Calculated properties

Task: estimate the DFT (r2SCAN) result for tetragonal Hf8Rh3Ag (P4/mmm).
Answer: DOS at the Fermi level (SOC included) 0.60 per eV per atom

Q: What does DFT (r2SCAN) give for monoclinic CaNpO2Br (P21/m)?
A: The formation energy from the elements is -3.04 eV atom⁻¹.